Task: estimate the DFT-r2SCAN result for Ca3Al3N5 (#2).
Answer: cell volume V 289.7 Å³ and number of formula units Z 2